Simulation summary

Q: What does r2SCAN + spin-orbit coupling give for electrons in the conduction band of Li2IrIn (F-43m) (remark: The undoped crystal's own electrons and holes change the coefficient by 10 μV/K or more up to 10²¹ per cm³ at 300 K, up to 10²¹ at 600 K and up to 10²¹ at 900 K, and the second set's often at heavier doping and lower temperature too. Those values hang on the overlap, and on giving electrons and holes the same relaxation time. HSE06 gives these bands no gap)?
A: The Seebeck coefficient (1e+18 cm⁻³ doping, 900 K) is -15 μV K⁻¹, the Seebeck coefficient (1e+19 cm⁻³ doping, 900 K) is -15 μV K⁻¹, the Seebeck coefficient (1e+20 cm⁻³ doping, 900 K) is -15 μV K⁻¹ and the Seebeck coefficient (1e+21 cm⁻³ doping, 900 K) is -14 μV K⁻¹.

Q: What does DFT (r2SCAN) give for RbK2PaF8 (I-4m2)?
A: The E_above_hull is 6 meV atom⁻¹, the cohesion energy is 4.97 eV atom⁻¹, the theoretical density is 4.21 g/cm3 and the SOC-corrected formation energy is -3.662 eV atom⁻¹.

Q: What does hybrid DFT (HSE06) give for the C_O–S_O complex in monoclinic Ga2O3 (remark: C_O–S_O(+6) may not be converged; the host may rearrange around C_O–S_O(+6); C_O(+5) may not be converged; S_O(+4) may not be converged; the host may rearrange around S_O(+4))?
A: The complex binding energy for Fermi level at the host's own trapped hole's level (energy released on pairing) is -3.22 eV.

Task: estimate the DFT (r2SCAN) result for YZrO3 (C2).
Answer: formation energy per atom -3.57 eV atom⁻¹